| Formula | Symmetry | Case | Functional | Remark | Result |
|---|---|---|---|---|---|
| Sc-Ru-Ir compound Sc$_{4}$RuIr$_{3}$ | I4/mmm, #139 | - | DFT-r2SCAN | - | density of states at the Fermi energy 0.29 per eV per atom |
| CaNi$_{2}$As$_{2}$ (calcium nickel arsenide) | I4/mmm, #139 | - | DFT-r2SCAN | - | phonon energy at which the cumulative resistivity at 77 K reaches 50% of its total 7.8 meV |
| Ba$_{2}$SrS$_{3}$ (barium strontium sulfide) | P-3m1, #164 | p-type conduction | HSE06+SOC | - | max. power factor/τ (Seebeck magnitude ≥ 100 μV/K, T = 300 K) 14 ×10¹⁰ W/(m K² s) |
| Cs$_{2}$CrCl$_{5}$·4H$_{2}$O | C2/c, #15 | - | DFT-HSE06 | - | magnitude of the largest Cr magnetic moment within atomic spheres 2.49 Bohr magnetons |
| MgGa2S4 | P-42m | - | DFT-r2SCAN | - | E$_{form}$ -1.06 eV atom⁻¹ |
| CaTiO$_{3}$ (calcium titanium oxide) | P4mm, #99 | - | DFT-r2SCAN | has imaginary modes; without LO-TO splitting | highest Γ-point phonon frequency 662 cm^-1 |
| K$_{2}$BiPuSe$_{4}$ (potassium bismuth plutonium selenide) | P2/m, #10 | - | r2SCAN+rVV10 | - | principal EFG component V$_{zz}$ at the Bi site 5.40 ×10²¹ V/m²; EFG asymmetry parameter η at the Bi site 0.79; Bi NQCC (absolute value) 55.1 MHz; highest zero-field quadrupole resonance frequency of the Bi nuclei 8.71 MHz |
| InGaN$_{2}$ (indium gallium nitride) | I-42d, #122 | n-type conduction | HSE06+SOC | - | maximum power factor divided by relaxation time at room temperature 1.4 ×10¹⁰ W/(m K² s); maximum power factor divided by relaxation time at 600 K 3.9 ×10¹⁰ W/(m K² s); maximum power factor divided by relaxation time at 900 K 7.0 ×10¹⁰ W/(m K² s) |
| BaYAgSSe$_{2}$ | Cmcm, #63 | - | DFT-PBEsol | - | directionally averaged hole effective mass (harmonic mean) 0.391 m0; shear modulus (VRH average) 31.50 GPa; VRH Young's modulus 79.09 GPa; Poisson's ratio from the Hill-averaged bulk and shear moduli 0.256; isotropic aggregate V$_{P}$ 4.050 km s⁻¹ |
| Sr$_{3}$CaS$_{4}$ (strontium calcium sulfide) | Pm-3m, #221 | - | AM05 | - | V/N 25.9 Å³/atom |
| Sr$_{3}$CaO$_{4}$ (strontium calcium oxide) | P-43m, #215 | - | r2SCAN+D4 | - | V/N 20.5 Å³/atom |
| LiNbN2 | R-3m | (0001) surface | DFT-r2SCAN | - | surface ionization energy 3.42 eV |
| WFeP8 | P-31c | - | DFT-r2SCAN | - | G-modulus 134 GPa; Young's modulus 314 GPa; transverse contraction ratio 0.17; density ρ 5.63 g/cm^3; bulk modulus B 160 GPa; universal elastic anisotropy (A$_{U}$) 0.04 |
| beta-GeS$_{2}$ | P2$_{1}$/c, #14 | point defect $\mathrm{F_{S}}$, site multiplicity 4, Wyckoff letter e, coordinates 0.22 0.04 0.38 | r2SCAN+rVV10 with HSE06 band edges | further charges may be stable | zero-phonon line for hole capture in charge state -1 1.91 eV; Franck-Condon shift d$_{FC}$ for capture of a hole by a center of charge -1 0.69 eV; average phonon energy ⟨ħω⟩ for hole trapping at a defect of charge -1 29 meV; HR factor S, lower limit (h⁺ capture, charge state -1) 23.4; classical barrier for nonradiative hole capture in charge state -1 0.54 eV; vertical emission energy for radiative hole capture by the -1 state 1.22 eV |
| La$_{2}$RhPt$_{6}$B (lanthanum rhodium platinum boride) | R-3m, #166 | - | DFT-r2SCAN | - | principal EFG component V$_{zz}$ at the B site -0.02 ×10²¹ V/m² |
| Sr-Ag-Al compound SrAg$_{2}$Al$_{2}$ | P4/nmm, #129 | - | DFT-r2SCAN | - | average Bader volume of Sr 19.5 Å³; average Bader volume of Ag 29.7 Å³; average Bader volume of Al 15.5 Å³ |
| LaOSe | Cmce, #64 | n-type conduction | r2SCAN+SOC | The undoped crystal's own electrons and holes change the coefficient by 10 μV/K or more up to 10¹⁹ per cm³ at 900 K, and the second set's often at heavier doping and lower temperature too. Those values hang on the gap, and on giving electrons and holes the same relaxation time. r2SCAN usually makes a gap too narrow. HSE06 gives these bands a gap of 1.38 eV | 900 K Seebeck coefficient when doped to 1e+18 carriers per cubic centimeter -321 μV K⁻¹; 900 K Seebeck coefficient when doped to 1e+19 carriers per cubic centimeter -564 μV K⁻¹; 900 K Seebeck coefficient when doped to 1e+20 carriers per cubic centimeter -386 μV K⁻¹; 900 K Seebeck coefficient when doped to 1e+21 carriers per cubic centimeter -183 μV K⁻¹ |
| Ba-Zn-Ag compound BaZnAg$_{3}$ | I4mm, #107 | - | DFT-PBEsol | - | bulk modulus B$_{0}$ 57 GPa |
| Ru-Pt-Al compound RuPt$_{2}$Al$_{4}$ | R-3m, #166 | under uniaxial strain of -1% in the [0001] direction | HSE12s+SOC | - | N(E) within ~0.2 eV of E$_{F}$ 0.220 states/eV per atom; strain energy per atom 1.255 meV per atom; uniaxial normal stress (compression negative) -2.670 GPa |
| CaCu$_{3}$Ga$_{2}$Sb$_{2}$O$_{12}$ | Pn-3, #201 | - | r2SCAN+SOC | - | Cu orbital magnetic moment (spin quantization axis along a) 0.043 Bohr magnetons |
| KCaPuF$_{6}$ (potassium calcium plutonium fluoride) | P-31c, #163 | - | r2SCAN+U | - | occupation n_3p per K atom 6.0; occupied K 3p band center relative to the valence band maximum -13.13 eV; occupation n_6d per Pu atom 0.9; occupied Pu 6d band center relative to the valence band maximum -5.65 eV; occupation n_5f per Pu atom 5.2; occupied Pu 5f band center relative to the valence band maximum -0.47 eV |
| Nb-W compound Nb$_{5}$W$_{2}$ | I4/mmm, #139 | (100) surface, slab thickness = 6.4 Å | HISS | - | work function φ 3.71 eV |
| Rb$_{2}$Tl$_{2}$PbBr$_{6}$ (rubidium thallium lead bromide) | C2/m, #12 | - | r2SCAN+rVV10 | - | density-of-states mass of conduction electrons 0.62 m0; conduction-band effective DOS at room temperature 1.2e+19 per cm³; energy of the next conduction band above the lowest one 0.45 eV; hole effective mass m$_{p}$* 1.4 m0; m*$_{DOS}$,h 3.4 m0; hole effective density of states (Nv) at room temperature 1.6e+20 per cm³ |
| purple gold (AuAl$_{2}$) | - | absolute temperature 300 K | DFT-r2SCAN | metallic, and in good metals electrons carry most of the heat; the lattice part leaves out scattering by electrons, so may be too high | Wiedemann–Franz estimate of κ$_{e}$ at room temperature 120 W/m-K; phonon thermal conductivity (κ$_{ph}$) 26 W/m-K; isotopically pure lattice thermal conductivity 26 W/m-K; phonon thermal conductivity κ$_{ph}$ in grains of size 100 nm 13 W/m-K; thermal diffusivity α (lattice only) 12 mm²/s; isochoric volumetric heat capacity 2.09 MJ/(m³ K); heat-capacity-weighted anharmonic linewidth (% of frequency) 0.57 |